compound; symmetry; method; formation energy from the elements [eV per atom]
ZnSnF6; R-3; DFT-r2SCAN; -2.7
Ba3Fe2O6; I4/mmm; r2SCAN+U; -2.5
Au₂RbPS₄; I222, no. 23; r2SCAN+rVV10; -0.5
IrSr₃O₆; R3̄, no. 148; DFT-r2SCAN; -2.3
Ca3Rh2As4; C2/m; DFT-r2SCAN; -1.0
Ru₂ZnSr₆O₁₂; C2/m, no. 12; DFT-r2SCAN; -2.4
Co₂Mg₃H₁₂; P4̄m2, no. 115; DFT-r2SCAN; -0.3
C₂H₈FN₄O₄P; Cc, no. 9; r2SCAN+rVV10; -1.0